## Cs2AgAuTiS4 (C222), at 1.5 GPa
r²SCAN results
lattice constant a: 5.878 Å
lattice constant b: 13.61 Å
lattice constant c: 5.987 Å
density: 5.179 g/cm³
mean distance to the nearest neighbour: 2.603 Å
shortest distance from Ag to its first shell of neighbours: 2.541 Å

## Hf3ZrTaS10 (No. 156)
r2SCAN+D3(BJ) results
lattice constant a: 3.585 Å
lattice constant c: 29.36 Å

## A15 trivanadium silicide (No. 223)
rVV10 results
lattice constant a: 4.713 Å
measured: a = 4.725 Å (cubic, single crystal, 293 K, plastically deformed under 10%, 24.9 at% Si, Kossel X-ray diffraction)

## In2AlPSb2 (Cm), at 2 GPa
HSE results
lattice constant a: 14.28 Å
lattice constant b: 4.338 Å
lattice constant c: 6.123 Å
density: 5.128 g/cm³
mean distance to the nearest neighbour: 2.514 Å
shortest distance from Sb to its first shell of neighbours: 2.641 Å

## MgCdSi2P4 (I-4)
r²SCAN results
lattice constant a: 5.702 Å
lattice constant c: 10.36 Å
density: 3.125 g/cm³
mean distance to the nearest neighbour: 2.329 Å

## NaCuS (No. 187)
r²SCAN results
lattice constant a: 3.883 Å
lattice constant c: 4.119 Å
density: 3.661 g/cm³
mean distance to the nearest neighbour: 2.509 Å

## Pb3ZrTi2O9 (No. 123), under 1.5 GPa pressure
r²SCAN results
lattice constant a: 4.023 Å
lattice constant c: 11.95 Å
density: 8.175 g/cm³
mean distance to the nearest neighbour: 2.131 Å
shortest distance from Zr to its first shell of neighbours: 2.012 Å
longest distance from Zr to its first shell of neighbours: 2.127 Å

## magnesium sulphide (No. 136), (110) plane strained biaxially by +2%
r²SCAN results
lattice constant a: 6.812 Å
lattice constant c: 4.141 Å
density: 1.950 g/cm³
mean distance to the nearest neighbour: 2.450 Å
shortest distance from S to its first shell of neighbours: 2.440 Å
longest distance from S to its first shell of neighbours: 2.482 Å
measured: unstrained MgS (Fm-3m): density 2.68 g/cm³ (pycnometry)

## Sr4Au3Bi (No. 139), Ag-for-Au substitution (Ag_Au) (site 1 of 2), sublattice concentration 1/15
r²SCAN results
lattice constant a: 5.542 Å
lattice constant c: 15.49 Å
mean distance from the doped site to its 8 nearest neighbours: 3.457 Å
change in volume per atom: 0.226 %

## Ga4NAs2Sb (I-4), P substituting for N, 1 in 4
r²SCAN results
lattice constant a: 5.579 Å
lattice constant c: 10.97 Å
mean distance from the doped site to its 4 nearest neighbours: 2.337 Å
change in volume per atom: 3.380 %

## A7 elemental phosphorus (No. 166), uniaxially strained by -0.5% along [1-100]
r2SCAN+D3(BJ) results
lattice constant a: 3.428 Å
lattice constant c: 9.051 Å
density: 3.338 g/cm³
mean distance to the nearest neighbour: 2.278 Å
shortest distance from P to its first shell of neighbours: 2.278 Å
longest distance from P to its first shell of neighbours: 2.289 Å
measured: unstrained P (molecular P4): density 1.82 g/cm³

## LaNi7O12 (No. 204), under 3 GPa pressure
r²SCAN results
lattice constant a: 7.177 Å
density: 6.663 g/cm³
mean distance to the nearest neighbour: 1.905 Å
shortest distance from La to its first shell of neighbours: 2.589 Å
longest distance from La to its first shell of neighbours: 2.589 Å
change in volume: -1.331 %